Computed values

Co7NbTiHf5MgSb8 (space group R3m) | r2SCAN meta-GGA | unit-cell volume (hexagonal axes, 69 atoms) 1288 Å³
Zn4S2SeTe (space group Pmm2) | TPSS | volume of the conventional unit cell 180.7 Å³ | number of atoms in the cell 8
Hf2GeAs3 (space group P-4m2) | r2SCAN meta-GGA | volume of the unit cell (6 atoms) 111.5 Å³
NiPS (space group P213) | r2SCAN meta-GGA | volume of the conventional unit cell 170.5 Å³ | number of atoms in the cell 12